r2SCAN+rVV10 run on C2H5N11O2 (P-1) finished: E_f = 0.08 eV/atom
r2SCAN with HSE06 band edges run on crystalline Ru3Tc gate on a-HfO2, with 2 O/nm² at the interface (remark: a learned potential made the glass; doubtful) finished: Schottky barrier Φp = 3.417 eV
PET-OMAD-S (machine-learned potential) run on Cd2I3Cl3 (C2), (001) in-plane biaxial strain of +3%, no out-of-plane cell relaxation finished: total energy per atom referenced to zero strain = 1.854 meV atom⁻¹, half-trace of the in-plane stress tensor (compression negative) = 0.209 GPa
HSE06 run on NiPt(NH3)4(C2O4)2·4H2O (I222) finished: max abs(m) in Ni atomic spheres = 1.73 μB
r²SCAN run on NaCuS2 (Pnnm) finished: shear modulus of elasticity = 17 GPa, Young's modulus E = 45 GPa
r2SCAN+rVV10 with HSE06 band edges run on WS2/MoSeS vdW heterojunction (remark: this method failed a lab check: barrier for holes) finished: valence band lineup (bottom layer measured from the top layer) = -0.445 eV
HSE06 run on BaCrN3 (P2_1/m) finished: theoretical bandgap Eg for a single spin orientation = 1.79 eV
LDA run on GaBr2 (C2/m) finished: atomic volume = 29.0 A^3/atom
PET-MAD-S 1.6 (machine-learned potential) run on TiSn3S8 (R-3m) finished: lowest zone-center optical phonon frequency (negative if imaginary) = 58.80 cm-1
PBEsol+DMFT run on MnSn2 (I4/mcm), uniaxially strained by +2.4% along [001], zero transverse strain finished: theoretical energy gap = 0.00 eV
r2SCAN+U+rVV10 run on CrO(OH) (R3m) finished: electron effective mass m* = 1.60 m₀
r²SCAN run on BaPr2PdO5 (P4/mbm), temperature: 600 K finished: phonon frequency below which 50% of the heat is carried = 71 cm-1, phonon frequency below which 90% of the heat is carried = 368 cm-1